{"compound": "I6NaTi2", "space_group": "C2", "method": "r²SCAN+U+rVV10", "net moment [μB per atom]": 0.33}
{"compound": "(301)-oriented Mo4NbNi4P4 surface", "space_group": "I4/m", "method": "RPBE", "adsorption energy of whole CO in RPBE [eV]": -1.56}
{"compound": "AuO8RuS2", "space_group": "P-1", "method": "r2SCAN", "energy above hull [meV/atom]": 33, "cohesive energy [eV/atom]": 4.25, "density [g/cm³]": 4.92, "formation energy with spin-orbit coupling [eV/atom]": -1.044}
{"compound": "Mo3Se4", "space_group": "R-3m", "method": "rVV10", "remark": "not the ground state", "elastic constant C13 [GPa]": 39.53, "elastic constant C33 [GPa]": 66.34, "elastic constant C44 [GPa]": 21.47, "largest spin moment on one atom [μB]": 2.234, "Poisson's ratio (Hill average)": 0.320}
{"compound": "FrTcF8", "space_group": "P4/nmm", "method": "r2SCAN", "electron density of states mass [m_e]": 19, "effective density of conduction states at 300 K [per cm³]": 2e+21, "distance to the next conduction band [eV]": 0.00, "hole density of states mass [m_e]": 44, "effective density of valence states at 300 K [per cm³]": 7.2e+21, "distance to the next valence band [eV]": 0.00}
{"compound": "MgTiNi2Sb2", "space_group": "I-42d", "method": "r2SCAN", "highest polar longitudinal frequency [cm-1]": 288}
{"compound": "CuFeO8P2", "space_group": "R3", "method": "r²SCAN+U", "electron mass (in the ab plane) [m_e]": 7.1, "electron mass (along c) [m_e]": 3.4}
{"compound": "Ba3IrO5", "space_group": "Immm", "method": "r2SCAN", "hydrostatic bulk modulus [GPa]": 107}
{"compound": "DyPt2Si", "space_group": "Pnma", "method": "r2SCAN", "electron phonon coupling lambda": 0.48, "three lowest branches share of lambda [%]": 26, "superconducting temperature without 4f moments [K]": 0.64, "superconducting temperature anisotropic without 4f moments [K]": 0.71, "superconducting temperature by McMillan's formula without 4f moments [K]": 0.77, "superconducting temperature by Allen and Dynes formula without 4f moments [K]": 0.79}
{"compound": "Ca2O4Zr", "space_group": "Pbam", "system": "interstitial Ca", "method": "r²SCAN with HSE06 band edges", "remark": "further charges may be stable", "transition level above valence band (+2/+1) [eV]": 4.60, "transition level below conduction band (+2/+1) [eV]": 0.87, "transition level above valence band (+1/0) [eV]": 5.03, "transition level below conduction band (+1/0) [eV]": 0.44}
{"compound": "In5IrY", "space_group": "P4/mmm", "method": "r2SCAN", "states at the Fermi level [per eV per atom]": 0.31}
{"compound": "Cr5Ti", "space_group": "C2/m", "system": "(010) in-plane biaxial strain of -2.4%", "method": "HSE06", "computed band gap [eV]": 0.00}
{"compound": "kesterite Cu2GeS4Zn", "system": "Zn monovacancy, in the growth limit that most favours this defect", "method": "r²SCAN with HSE06 band edges", "remark": "further charges may be stable", "formation energy with Fermi level in mid gap [eV]": 0.64}
{"compound": "elpasolite Cs2F6KY", "system": "hole-type charge carriers", "method": "r²SCAN + spin-orbit coupling", "remark": "The holes are so heavy that they may hop rather than move in bands, which the calculation assumes", "Seebeck coefficient at 900 K (doping 1e+18 per cm³) [μV/K]": 949, "Seebeck coefficient at 900 K (doping 1e+19 per cm³) [μV/K]": 750, "Seebeck coefficient at 900 K (doping 1e+20 per cm³) [μV/K]": 552, "Seebeck coefficient at 900 K (doping 1e+21 per cm³) [μV/K]": 354}
{"compound": "ordered CuAl0.5Ga0.5Se2", "space_group": "I-4", "method": "LDA", "remark": "without LO-TO splitting", "top optical phonon [cm⁻¹]": 350}
{"compound": "film of MoP(10-11) [P-6m2] on LaOF(001) [P4/nmm]", "method": "r²SCAN+rVV10", "shortest distance across [Å]": 2.14, "interface dipole [eV]": -0.05}